Ge4 Mo11 Sc9 Si12 (#6), element: Ge
functional: a learned potential, harmonic, at constant volume, on a structure that the potential relaxed and DFT didn't
harmonic heat capacity at 298 K by a learned potential: 785 J/(mol K)

Co4 Ir3 Rh1 (#99), under 6 GPa
functional: PBEsol+DMFT
electronic heat capacity coefficient γ: 108.64 mJ/(mol K²)

Mn4 O12 Sr3 (#164)
functional: r²SCAN+U
energy above hull: 149 meV/atom
states at Fermi level: 0.36 per eV per atom
unenhanced Sommerfeld coefficient: 16.1 mJ/(mol K²)
density: 4.80 g/cm³

Ba1 Pt2 S4 (#11)
functional: r2SCAN
isochoric heat capacity (50 K): 53.2 J/(mol K)
isochoric heat capacity (100 K): 95.2 J/(mol K)
isochoric heat capacity (200 K): 140.0 J/(mol K)
isochoric heat capacity (298 K): 156.1 J/(mol K)
isochoric heat capacity (600 K): 169.4 J/(mol K)
isochoric heat capacity (1000 K): 172.9 J/(mol K)